HSE06 run on gallium iron oxide in R-3 finished: cell volume (hexagonal axes) = 297.0 Å³, number of atoms in the cell = 30